At the r2SCAN+rVV10 level, hexagonal Na₂Ba₂BiSb (P6̄m2, No. 187) shows a Bi quadrupolar coupling constant CQ (absolute value) of 45.5 MHz, a highest-frequency Bi NQR line of 7.59 MHz, an antimony electric field gradient (Vzz) of 0.97 ×10²¹ V/m², an EFG asymmetry parameter η at the Sb site of 0.00, a Sb quadrupolar coupling constant CQ (absolute value) of 12.7 MHz and a highest-frequency Sb NQR line of 3.81 MHz. At the r2SCAN meta-GGA level, rhombohedral Ba₄SrCa₂ (R3̄m, No. 166) shows a Ca quadrupolar coupling constant CQ (absolute value) of 0.877 MHz and a highest-frequency Ca NQR line of 0.188 MHz. At the r2SCAN+rVV10 level, MnPdTe6 (R-3) shows a Pd quadrupolar coupling constant CQ (absolute value) of 15.2 MHz, a highest-frequency Pd NQR line of 4.55 MHz, a tellurium electric field gradient (Vzz) of -21.1 ×10²¹ V/m² and an EFG asymmetry parameter η at the Te site of 0.73. According to r2SCAN meta-GGA, tetragonal Sr₂Cu₄ZnGe₃ (P4̄m2, No. 115) has a Zn quadrupolar coupling constant CQ (absolute value) of 6.91 MHz and a highest-frequency Zn NQR line of 2.07 MHz.